We ran r²SCAN+rVV10 on rock salt-type ZrC(001) with a Sn(100) overlayer and found that its reversible work per unit area to separate the interface into two free surfaces is 1.47 J m⁻², its adhesion energy W<sub>ad</sub> (capped at twice the metal's surface energy) is 1.19 J m⁻², its wetting angle θ is 0 degrees and its interface spacing is 2.51 Å.
When a vanadium substitutional on aluminum in ordered Ga<sub>0.25</sub>Al<sub>0.75</sub>P (P-43m) is calculated with r²SCAN, against HSE06's band edges, the donor CTL below the CB minimum is 1.93 eV, the acceptor level above the VBM is 2.13 eV and the energy separation between the deepest defect level and the nearest band edge is 0.38 eV.
We ran DFT-r2SCAN on V<sub>7</sub>Ga<sub>3</sub> (C2/m) and found that its G is 73.9 GPa, its elastic modulus is 189 GPa, its ν is 0.28, its density ρ is 6.72 g/cm3, its bulk modulus is 141 GPa and its universal anisotropy index A^U is 1.3.
We ran r²SCAN with spin–orbit coupling on Sr<sub>3</sub>Al<sub>2</sub>MoO<sub>9</sub> (P-3m1) and found that its a-axis electrical conductivity per relaxation time σ/τ of the undoped material at 900 K is 0.00069 ×10¹⁸ per Ω m s and its intrinsic electrical conductivity in the c direction divided by the relaxation time at 900 K is 0.00017 ×10¹⁸ per Ω m s.
We ran DFT-r2SCAN on YSc2Pt2In3 (Amm2) and found that its color coordinate L* is 80, its a* (CIELAB colour) is 1, its CIELAB b* is 6 and its CIELAB chroma C* is 6.
We ran DFT-r2SCAN on ScZrNi<sub>2</sub>Sb<sub>2</sub> (I-42d) and found that its absorption cross section per unit volume of a small sphere in water from 400 to 700 nm is 7.8 μm²/μm³ and its absorption cross section per unit volume of a small sphere in water from 700 to 1350 nm is 2.3 μm²/μm³.
When germanium(IV) selenide (Ibam) is calculated with r²SCAN with spin–orbit coupling (remark: The undoped crystal's own electrons and holes change the coefficient by 10 μV/K or more up to 10¹⁸ per cm³ at 900 K, and the second set's often at heavier doping and lower temperature too. Those values hang on the gap, and on giving electrons and holes the same relaxation time. r2SCAN usually makes a gap too narrow. HSE06 gives these bands a gap of 1.71 eV), the a-axis electrical conductivity per relaxation time σ/τ of the undoped material at 600 K is 7.8e-05 ×10¹⁸ per Ω m s, the a-axis electrical conductivity per relaxation time σ/τ of the undoped material at 900 K is 0.0064 ×10¹⁸ per Ω m s, the b-axis electrical conductivity per relaxation time σ/τ of the undoped material at 600 K is 9.2e-05 ×10¹⁸ per Ω m s, the b-axis electrical conductivity per relaxation time σ/τ of the undoped material at 900 K is 0.0072 ×10¹⁸ per Ω m s, the intrinsic electrical conductivity in the c direction divided by the relaxation time at 600 K is 7.7e-05 ×10¹⁸ per Ω m s and the intrinsic electrical conductivity in the c direction divided by the relaxation time at 900 K is 0.0064 ×10¹⁸ per Ω m s.
When RhPdAuSn (Pmmm) is calculated with DFT-r2SCAN, the ε<sub>2</sub>^inter(3 eV) is 14 and the ε<sub>2</sub>^inter(5 eV) is 7.7.
When FrAs4O6I (P6/mmm) is calculated with r²SCAN+rVV10, the magnitude of the I quadrupole coupling constant is 44.6 MHz and the highest-frequency I NQR line is 13.4 MHz.
We ran rMS-RPBEl on La<sub>2</sub>Pd<sub>6</sub>Ga (C2/m) and found that its electronic density of states near the Fermi level (within about 0.4 eV) is 0.373 states/eV per atom.
When PbMnIn<sub>2</sub>I<sub>6</sub> (R3) is calculated with r²SCAN+U+rVV10, the valence-band hole effective mass within the ab plane is 4.3 mₑ and the c-axis hole mass m<sub>h</sub>,c is 3.6 mₑ.
We ran r²SCAN+U+rVV10 on Tl<sub>2</sub>Ni(H<sub>2</sub>P<sub>2</sub>O<sub>7</sub>)<sub>2</sub>·2H<sub>2</sub>O (P-1) and found that its paramagnetic Curie–Weiss temperature is -0.30 K.
When TiFeNiAl (F-43m) (+4.5% biaxial strain in the (001) plane) is calculated with LAK, the electronic density of states near the Fermi level (within about 0.2 eV) is 0.385 states/eV per atom, the Fermi-surface average of v<sub>F</sub> is 3.348 10⁵ m/s, the spin polarisation in the vicinity of the Fermi level is 71.73 % and the max. atomic spin moment m<sub>s</sub> is 1.454 μ_B.
When P41212 MgAs4(100) on P-4m2 Ga2AsP(112) [zincblende (110)] is calculated with r²SCAN+rVV10, the work per unit area to separate the interface into two free surfaces is 0.80 J m⁻², the shortest distance across the interface is 2.41 Å and the interface dipole (ID) is -0.18 eV.
When 77.5HfO<sub>2</sub>-15.6Al<sub>2</sub>O<sub>3</sub>-6.9ZrO<sub>2</sub> glass (mol%) is calculated with r²SCAN+rVV10 (remark: a learned potential made the glass), the specific heat capacity in the harmonic approximation at 500 K is 0.387 J/g·K and the specific heat capacity in the harmonic approximation at 600 K is 0.402 J/g·K.
We ran DFT-PBEsol on Pd<sub>2</sub>HfGe<sub>2</sub> (I4/mmm) and found that its electronic density of states near the Fermi level (within about 0.2 eV) is 0.510 states/eV per atom.
We ran r²SCAN with HSE06 band edges on As vacancy in Ca3Cu2Zn2As4 (P-3m1) (site 2d at 1/3 2/3 0.39) (remark: further charges may be stable) and found that its zero-phonon line energy E<sub>ZPL</sub> for capture of a hole by the defect with charge -1 is 0.40 eV, its relaxation energy E<sub>rel</sub> (hole capture, initial charge -1) is 0.47 eV, its average vibrational quantum for hole capture by a center of charge -1 is 15 meV, its lower bound on the Huang–Rhys factor S for hole capture in charge state -1 is 30.8 and its crossing-point barrier for nonradiative multiphonon hole capture by the center in charge state -1 is 0.00 eV.
When amorphous Ti30Nb26Ta24Bi20 oxide is calculated with r²SCAN+rVV10 (remark: a learned potential made the glass), the specific heat capacity in the harmonic approximation at 500 K is 0.441 J/g·K and the specific heat capacity in the harmonic approximation at 600 K is 0.456 J/g·K.
We ran DFT-HSE06 on Br<sub>Se</sub> in SrAl<sub>2</sub>Se<sub>4</sub> (Cccm) (site 8l at 0.24 0.92 0) and found that its (+/-) defect level above the top of the valence band is 2.97 eV and its (+/-) defect level below the bottom of the conduction band is 1.13 eV.
When Pd(BF<sub>4</sub>)F (P4/n) is calculated with DFT-r2SCAN, the distance to the convex hull is 0.0 meV/atom, the atomisation energy per atom is 4.42 eV/atom and the density ρ is 4.02 g/cm3.
When monoclinic bismuth scandium oxide is calculated with DFT-r2SCAN, the dν/dP of the highest-wavenumber mode is 7.1 cm-1/GPa, the mode Grüneisen parameter γ(ω<sub>max</sub>) is 1.02, the lowest mode Grüneisen parameter γ<sub>i</sub>, excluding modes below 50 cm-1 is -3.5 and the bulk modulus of elasticity is 95 GPa.
When TmCr<sub>4</sub>Al<sub>8</sub> (I4/mmm) is calculated with DFT-r2SCAN, the E<sub>f</sub> is -0.30 eV/atom.
We ran DFT-r2SCAN on Ag8Al2Sn (C2/m) and found that its plasma energy is 6.94 eV, its Fermi-surface rms average of v<sub>F</sub> is 11.1 ×10⁵ m/s, its resistivity–mean free path product (ρλ) is 11.7 ×10⁻¹⁶ Ω m², its ω<sub>p</sub>,min is 6.82 eV, its highest plasma frequency ω<sub>p</sub> in any direction is 7.14 eV and its product of resistivity and electron mean free path along the most favourable axis is 11.2 ×10⁻¹⁶ Ω m².
We ran DFT-r2SCAN on Mg<sub>2</sub>Ni<sub>3</sub>Al (P6<sub>3</sub>/mmc) and found that its occupation n_3d per Ni atom is 9.0, its mean energy of the filled nickel 3d states measured from the Fermi level is -1.82 eV, its occupation n_3p per Al atom is 2.8 and its mean energy of the filled aluminum 3p states measured from the Fermi level is -3.64 eV.
When C<sub>6</sub>H<sub>8</sub>AgBF<sub>4</sub>N<sub>4</sub> (P-1) is calculated with r²SCAN+rVV10, the E<sub>f</sub> is -0.66 eV/atom.
When NaCa<sub>2</sub>Cl<sub>5</sub> (Cmcm) is calculated with r²SCAN+rVV10, the V<sub>zz</sub>(Na) is 0.113 ×10²¹ V/m², the (V<sub>xx</sub> − V<sub>yy</sub>)/V<sub>zz</sub> at the Na site is 0.22, the magnitude of the Na quadrupole coupling constant is 0.285 MHz, the highest-frequency Na NQR line is 0.144 MHz, the V<sub>zz</sub>(Ca) is 0.93 ×10²¹ V/m² and the (V<sub>xx</sub> − V<sub>yy</sub>)/V<sub>zz</sub> at the Ca site is 0.96.
When IrPtCo<sub>6</sub>Si<sub>4</sub> (Pm) (-0.5% biaxial strain in the (001) plane) is calculated with PBEsol+DMFT, the largest long-lived d-shell local moment in the paramagnetic state is 0.363 μ_B, the largest instantaneous d-shell magnetic moment is 1.416 μ_B and the mass enhancement m*/m is 1.534.
When ZrMo2S8 (P-3m1) is calculated with HSE06+D3(BJ), the calculated electronic band gap is 1.04 eV.
We ran DFT-r2SCAN on Heusler MnRh2Sn (Fm-3m) and found that its softest optical mode frequency at q = 0 (negative if unstable) is 173.2 cm^-1.
We ran HSE06 with r²SCAN's spin-orbit shift on a bilayer with MoSi<sub>2</sub>N<sub>4</sub> on top of GeS and found that its calculated bandgap of GeS is 2.380 eV and its calculated bandgap of MoSi<sub>2</sub>N<sub>4</sub> is 2.396 eV.
When Pd<sub>4</sub>CuBi (C2/m) is calculated with DFT-r2SCAN, the volume is 16.0 Å3/atom.
When H<sub>O</sub> (6-fold site) in tetragonal strontium titanium trioxide (1 in 24) is calculated with DFT-r2SCAN, the a is 5.525 Å, the unit-cell edge length c is 7.830 Å, the mean distance between the dopant and its 2 nearest neighbours is 2.049 Å and the relative change in volume per atom is 0.309 %.